DFT results

Sr<sub>3</sub>Ga<sub>2</sub>Si<sub>2</sub> (space group Immm) by r²SCAN → partial DOS of Sr 4d states at E<sub>F</sub> per eV and Sr atom 0.35, partial DOS of Ga 4s states at E<sub>F</sub> per eV and Ga atom 0.038, partial DOS of Ga 4p states at E<sub>F</sub> per eV and Ga atom 0.20, partial DOS of Si 3p states at E<sub>F</sub> per eV and Si atom 0.14
CaScPt2Zn2 (space group P-3m1) by r²SCAN → partial DOS of Ca 3d states at E<sub>F</sub> per eV and Ca atom 0.47, partial DOS of Sc 3d states at E<sub>F</sub> per eV and Sc atom 1.25, partial DOS of Pt 5d states at E<sub>F</sub> per eV and Pt atom 0.19, partial DOS of Zn 3d states at E<sub>F</sub> per eV and Zn atom 0.008
RhCu<sub>3</sub>Zn<sub>6</sub> (space group P2<sub>1</sub>/m) by r²SCAN → partial DOS of Rh 4d states at E<sub>F</sub> per eV and Rh atom 0.47, partial DOS of Cu 3d states at E<sub>F</sub> per eV and Cu atom 0.063, partial DOS of Zn 3d states at E<sub>F</sub> per eV and Zn atom 0.008
Sc<sub>5</sub>ON<sub>4</sub> (space group Immm) by r²SCAN → partial DOS of Sc 3d states at E<sub>F</sub> per eV and Sc atom 0.25, partial DOS of O 2p states at E<sub>F</sub> per eV and O atom 0.023, partial DOS of N 2p states at E<sub>F</sub> per eV and N atom 0.034
CaMgIn (space group I4/mmm) by r²SCAN → partial DOS of Ca 3d states at E<sub>F</sub> per eV and Ca atom 0.51, partial DOS of In 5s states at E<sub>F</sub> per eV and In atom 0.020, partial DOS of In 5p states at E<sub>F</sub> per eV and In atom 0.86
YPt<sub>2</sub>ZnGa (space group I-4m2) by r²SCAN → partial DOS of Y 4d states at E<sub>F</sub> per eV and Y atom 0.63, partial DOS of Pt 5d states at E<sub>F</sub> per eV and Pt atom 0.23, partial DOS of Zn 3d states at E<sub>F</sub> per eV and Zn atom 0.010, partial DOS of Ga 4s states at E<sub>F</sub> per eV and Ga atom 0.091, partial DOS of Ga 4p states at E<sub>F</sub> per eV and Ga atom 0.45
hexagonal zirconium(II) oxide by r²SCAN → partial DOS of Zr 4d states at E<sub>F</sub> per eV and Zr atom 0.034, partial DOS of O 2p states at E<sub>F</sub> per eV and O atom 0.008
SrMg6Ni6 (space group Immm) by r²SCAN → partial DOS of Sr 4d states at E<sub>F</sub> per eV and Sr atom 0.64, partial DOS of Ni 3d states at E<sub>F</sub> per eV and Ni atom 0.66
LaZnAs<sub>2</sub> (space group P4/nmm) by r²SCAN → partial DOS of La 5d states at E<sub>F</sub> per eV and La atom 0.52, partial DOS of La 4f states at E<sub>F</sub> per eV and La atom 0.12, partial DOS of Zn 3d states at E<sub>F</sub> per eV and Zn atom 0.006, partial DOS of As 4s states at E<sub>F</sub> per eV and As atom 0.017, partial DOS of As 4p states at E<sub>F</sub> per eV and As atom 0.14
Ba2VSe5 (space group Cm) by r2SCAN+rVV10 → partial DOS of Ba 5d states at E<sub>F</sub> per eV and Ba atom 0.073, partial DOS of V 3d states at E<sub>F</sub> per eV and V atom 0.18, partial DOS of Se 4p states at E<sub>F</sub> per eV and Se atom 0.27
ZnIn6Bi (space group C2/m) by r²SCAN → partial DOS of Zn 3d states at E<sub>F</sub> per eV and Zn atom 0.007, partial DOS of In 5s states at E<sub>F</sub> per eV and In atom 0.11, partial DOS of In 5p states at E<sub>F</sub> per eV and In atom 0.31, partial DOS of Bi 6s states at E<sub>F</sub> per eV and Bi atom 0.041, partial DOS of Bi 6p states at E<sub>F</sub> per eV and Bi atom 0.63
ScZr<sub>4</sub>Ti (space group C2/c) by r²SCAN → partial DOS of Sc 3d states at E<sub>F</sub> per eV and Sc atom 0.96, partial DOS of Zr 4d states at E<sub>F</sub> per eV and Zr atom 0.91, partial DOS of Ti 3d states at E<sub>F</sub> per eV and Ti atom 0.93
Hf<sub>2</sub>NbAg (space group P4/mmm) by r²SCAN → partial DOS of Hf 5d states at E<sub>F</sub> per eV and Hf atom 0.90, partial DOS of Nb 4d states at E<sub>F</sub> per eV and Nb atom 1.11, partial DOS of Ag 4d states at E<sub>F</sub> per eV and Ag atom 0.090
PrNi3 (space group R-3m) by r²SCAN → partial DOS of Pr 5d states at E<sub>F</sub> per eV and Pr atom 0.42, partial DOS of Ni 3d states at E<sub>F</sub> per eV and Ni atom 0.71
Hf<sub>2</sub>Mn<sub>3</sub>Al (space group R-3m) by r²SCAN → partial DOS of Hf 5d states at E<sub>F</sub> per eV and Hf atom 1.06, partial DOS of Mn 3d states at E<sub>F</sub> per eV and Mn atom 0.58, partial DOS of Al 3p states at E<sub>F</sub> per eV and Al atom 0.23
Au<sub>3</sub>In (space group P6<sub>3</sub>/mmc) by r²SCAN → partial DOS of Au 5d states at E<sub>F</sub> per eV and Au atom 0.10, partial DOS of In 5s states at E<sub>F</sub> per eV and In atom 0.15, partial DOS of In 5p states at E<sub>F</sub> per eV and In atom 0.42
Ba6NiAg2 (space group P21/c) by r²SCAN → partial DOS of Ba 5d states at E<sub>F</sub> per eV and Ba atom 0.81, partial DOS of Ni 3d states at E<sub>F</sub> per eV and Ni atom 0.16, partial DOS of Ag 4d states at E<sub>F</sub> per eV and Ag atom 0.019
Ni<sub>9</sub>SnSi<sub>2</sub> (space group P4/mmm) by r²SCAN → partial DOS of Ni 3d states at E<sub>F</sub> per eV and Ni atom 0.52, partial DOS of Sn 5s states at E<sub>F</sub> per eV and Sn atom 0.001, partial DOS of Sn 5p states at E<sub>F</sub> per eV and Sn atom 0.079, partial DOS of Si 3p states at E<sub>F</sub> per eV and Si atom 0.073
Hf<sub>3</sub>Ni<sub>2</sub>PtZn<sub>3</sub> (space group P-62m) by r²SCAN → partial DOS of Hf 5d states at E<sub>F</sub> per eV and Hf atom 0.84, partial DOS of Ni 3d states at E<sub>F</sub> per eV and Ni atom 0.36, partial DOS of Pt 5d states at E<sub>F</sub> per eV and Pt atom 0.18, partial DOS of Zn 3d states at E<sub>F</sub> per eV and Zn atom 0.012
Y<sub>2</sub>MgRh<sub>4</sub>Si<sub>3</sub> (space group P-4m2) by r²SCAN → partial DOS of Y 4d states at E<sub>F</sub> per eV and Y atom 0.96, partial DOS of Rh 4d states at E<sub>F</sub> per eV and Rh atom 0.46, partial DOS of Si 3p states at E<sub>F</sub> per eV and Si atom 0.57
Ir2O5 (space group C2/c) by r²SCAN → partial DOS of Ir 5d states at E<sub>F</sub> per eV and Ir atom 0.68, partial DOS of O 2p states at E<sub>F</sub> per eV and O atom 0.28
antiperovskite Er<sub>3</sub>AlC by r²SCAN → partial DOS of Er 5d states at E<sub>F</sub> per eV and Er atom 0.12, partial DOS of Al 3p states at E<sub>F</sub> per eV and Al atom 0.070, partial DOS of C 2p states at E<sub>F</sub> per eV and C atom 0.015
VNiIr<sub>6</sub> (space group Fmmm) by r²SCAN → partial DOS of V 3d states at E<sub>F</sub> per eV and V atom 1.01, partial DOS of Ni 3d states at E<sub>F</sub> per eV and Ni atom 1.01, partial DOS of Ir 5d states at E<sub>F</sub> per eV and Ir atom 0.78
Fe<sub>15</sub>ZnAl<sub>4</sub> (space group P4/mmm) by r²SCAN → partial DOS of Fe 3d states at E<sub>F</sub> per eV and Fe atom 0.42, partial DOS of Zn 3d states at E<sub>F</sub> per eV and Zn atom 0.013, partial DOS of Al 3p states at E<sub>F</sub> per eV and Al atom 0.26
PtSe (space group R-3m) by r2SCAN+rVV10 → partial DOS of Pt 5d states at E<sub>F</sub> per eV and Pt atom 0.32, partial DOS of Se 4p states at E<sub>F</sub> per eV and Se atom 0.61
ZrIrPdZn (space group F-43m) by r²SCAN → partial DOS of Zr 4d states at E<sub>F</sub> per eV and Zr atom 0.65, partial DOS of Ir 5d states at E<sub>F</sub> per eV and Ir atom 0.49, partial DOS of Pd 4d states at E<sub>F</sub> per eV and Pd atom 0.33, partial DOS of Zn 3d states at E<sub>F</sub> per eV and Zn atom 0.009
Hf<sub>3</sub>CoPd<sub>2</sub>Zn<sub>3</sub> (space group P-62m) by r²SCAN → partial DOS of Hf 5d states at E<sub>F</sub> per eV and Hf atom 0.46, partial DOS of Co 3d states at E<sub>F</sub> per eV and Co atom 0.26, partial DOS of Pd 4d states at E<sub>F</sub> per eV and Pd atom 0.058, partial DOS of Zn 3d states at E<sub>F</sub> per eV and Zn atom 0.005
Pd<sub>5</sub>Pt<sub>6</sub>Cu (space group Immm) by r²SCAN → partial DOS of Pd 4d states at E<sub>F</sub> per eV and Pd atom 1.51, partial DOS of Pt 5d states at E<sub>F</sub> per eV and Pt atom 1.74, partial DOS of Cu 3d states at E<sub>F</sub> per eV and Cu atom 0.42
BaSrAu<sub>3</sub> (space group Cmcm) by r²SCAN → partial DOS of Ba 5d states at E<sub>F</sub> per eV and Ba atom 0.51, partial DOS of Sr 4d states at E<sub>F</sub> per eV and Sr atom 0.51, partial DOS of Au 5d states at E<sub>F</sub> per eV and Au atom 0.038
NbVCrMn (space group F-43m) by r²SCAN → partial DOS of Nb 4d states at E<sub>F</sub> per eV and Nb atom 0.45, partial DOS of V 3d states at E<sub>F</sub> per eV and V atom 0.45, partial DOS of Cr 3d states at E<sub>F</sub> per eV and Cr atom 0.52, partial DOS of Mn 3d states at E<sub>F</sub> per eV and Mn atom 0.36
SrSc<sub>2</sub>Pt<sub>9</sub> (space group R-3m) by r²SCAN → partial DOS of Sr 4d states at E<sub>F</sub> per eV and Sr atom 0.39, partial DOS of Sc 3d states at E<sub>F</sub> per eV and Sc atom 0.75, partial DOS of Pt 5d states at E<sub>F</sub> per eV and Pt atom 0.60
MgAgGa<sub>2</sub> (space group I4/mmm) by r²SCAN → partial DOS of Ag 4d states at E<sub>F</sub> per eV and Ag atom 0.048, partial DOS of Ga 4s states at E<sub>F</sub> per eV and Ga atom 0.10, partial DOS of Ga 4p states at E<sub>F</sub> per eV and Ga atom 0.34